Computed values

With MACE-MPA-0 (machine-learned potential), we obtain for RhCo (space group P-6m2) a volume of the conventional unit cell (2 atoms) of 25.79 Å³.
Calculations on delafossite GaCuO2 with r2SCAN meta-GGA yield a cell volume V (hexagonal axes) of 131.3 Å³ and a number of atoms in the cell of 12.
Calculations on Hg2MgS3 (space group Cm) with B3PW91 yield a cell volume (24 atoms) of 602.1 Å³.
Calculations on Rh2ZrSc (space group Fm-3m) with mBEEF yield a unit cell volume of 273.8 Å³ and a number of formula units Z of 4.
Calculations on C14 Cr2Ti with vdW-DF-cx yield a volume of the conventional unit cell of 156.4 Å³, a number of atoms in the cell of 12 and a volume per atom of 13.03 Å³.
With GFN1-xTB (tight binding), we obtain for Ge2Si (space group Imm2) a unit cell volume of 282.4 Å³, a number of atoms in the cell of 12 and a volume per atom of 23.53 Å³.
With DFT-LDA, we obtain for HfMgN2 (space group P3m1) a volume of the unit cell (4 atoms) of 48.00 Å³.
With DFT (PBEsol), we obtain for GaAlNAs (space group Pmm2) a unit cell volume of 64.14 Å³ and a number of formula units Z of 1.
With r2SCAN+rVV10, we obtain for Tl2BaTe4 (space group I422) a unit cell volume (Z = 2) of 527.1 Å³.
Calculations on C4H5N3S (space group P-1) with r2SCAN+D3(BJ) yield a volume of the unit cell (Z = 2) of 271.7 Å³.
With DFT (PBEsol), we obtain for zinc-blende CdS (space group F-43m) a volume of the conventional unit cell (Z = 4) of 197.6 Å³.
With r2SCAN+rVV10, we obtain for NaKRb2S4 (space group P-6m2) a volume of the unit cell of 243.8 Å³ and a number of formula units Z of 1.
With r2SCAN+rVV10, we obtain for ZrHf2Se5Te (space group P3m1) a unit cell volume of 236.1 Å³, a number of formula units Z of 1 and a volume per atom of 26.23 Å³.
With r2SCAN meta-GGA, we obtain for LiSi8 (space group P-6m2) a unit cell volume (9 atoms) of 166.3 Å³.
Calculations on ScSn2 (space group Fd-3m) with DFT-LDA yield a conventional cell volume of 581.2 Å³ and a number of formula units Z of 8.
Calculations on Ru4VGe3 (space group I4/mmm) with SCAN yield a conventional cell volume (Z = 2) of 213.4 Å³ and a volume per atom of 13.34 Å³.
With r2SCAN meta-GGA, we obtain for Mo8WNb2 (space group C2/m) a volume of the unit cell (22 atoms) of 352.9 Å³.
With rev-vdW-DF2, we obtain for ScAlN2 (space group P4/mmm) a volume of the unit cell of 40.38 Å³, a number of formula units Z of 1 and a volume per atom of 10.10 Å³.
Calculations on Ru2RhAl3 (space group Pmmm) with DFT-LDA yield a cell volume V of 155.0 Å³, a number of atoms in the cell of 12 and a volume per atom of 12.92 Å³.
Calculations on ZnMg3SeTe3 (space group P3m1) with MS2 yield a volume of the unit cell (8 atoms) of 242.2 Å³.
Calculations on ZnNb4Ta3 (space group P4/mmm) with r2SCAN meta-GGA yield a volume of the unit cell of 139.9 Å³, a number of formula units Z of 1 and a volume per atom of 17.49 Å³.
Calculations on FeIr3 (space group Pm-3m) with DFT-LDA (remark: not the ground state; doubtful) yield a conventional cell volume (Z = 1) of 51.55 Å³.
With PET-OMAD-S (machine-learned potential), we obtain for InAu6Ag2Sb (space group C2) a conventional cell volume of 360.1 Å³ and a number of atoms in the cell of 20.
Calculations on Sr3Ga3Ge2NbO14 (space group P321) with r2SCAN meta-GGA yield a unit cell volume (Z = 1) of 312.1 Å³.